According to r²SCAN and HSE06, Gd3GaO6 in Cmc21 has a strongest infrared line of 305 cm-1, a strongest infrared line's intensity of 1490 km/mol, a total infrared intensity of 7522 km/mol and a highest polar longitudinal frequency of 679 cm-1.
At the DFT (r2SCAN) level, Ir12Fe3Mn in P4/mmm shows a largest spin moment within a sphere of 3.38 μB.
At the r²SCAN+rVV10 level, AlKCs2As2 in Ibam shows an energy above hull of 0.0 meV/atom, a cohesive energy of 2.76 eV/atom and a density of 3.97 g/cm³.
At the DFT (PBEsol) level, TaAg8 in I4/mmm shows a volume of 16.9 Å³ per atom.
According to r²SCAN+rVV10, AlAs3S5Cl4 in P21/m has a mean Bader basin volume (Al) of 4.5 Å³, a mean Bader basin volume (As) of 20.6 Å³, a mean Bader basin volume (S) of 27.4 Å³ and a mean Bader basin volume (Cl) of 33.1 Å³.
At the r²SCAN+rVV10 level, Au2AgF12 in P-1 shows an energy above hull of 0.0 meV/atom, a cohesive energy of 2.53 eV/atom, a density of 5.97 g/cm³ and a formation energy with spin-orbit coupling of -1.135 eV/atom.
According to DFT (LDA), V2S in P4/nmm has a volume of 13.2 Å³ per atom.
At the DFT (r2SCAN) level, ZnMg2BaSi in I4mm shows a shear modulus of 34.0 GPa, a Young's modulus of 81.5 GPa, a Poisson ratio of 0.20, a density of 3.73 g/cm³, a hydrostatic bulk modulus of 45.0 GPa and a universal anisotropy index of 0.17.
At the r²SCAN+rVV10 level, La6SbSe3S2 in C2/m shows a states at the Fermi level per eV per atom of its element (La 5d) of 0.76, a states at the Fermi level per eV per atom of its element (La 4f) of 0.18, a states at the Fermi level per eV per atom of its element (Sb 5s) of 0.002, a states at the Fermi level per eV per atom of its element (Sb 5p) of 0.10, a states at the Fermi level per eV per atom of its element (Se 4p) of 0.064 and a states at the Fermi level per eV per atom of its element (S 3p) of 0.054.
At the r²SCAN+rVV10 and r²SCAN level, C10H10O6 in P-1 shows a strongest infrared line of 2825 cm-1, a strongest infrared line's intensity of 6248 km/mol, a total infrared intensity of 12134 km/mol and a highest polar longitudinal frequency of 3227 cm-1.
According to DFT (r2SCAN), ZnScAlS4 in Imma has a rms displacement at 298 K (Al, a) of 0.097 Å, a rms displacement at 298 K (Al, b) of 0.088 Å, a rms displacement at 298 K (Al, c) of 0.092 Å, a rms displacement at 298 K (S, a) of 0.086 Å, a rms displacement at 298 K (S, b) of 0.081 Å and a rms displacement at 298 K (S, c) of 0.084 Å.
According to hybrid DFT (HSE06), Fe on Hf's site in Cu2HfSe3 in C2/m has a transition level above valence band (-1/-2) of 0.93 eV and a transition level below conduction band (-1/-2) of 0.34 eV.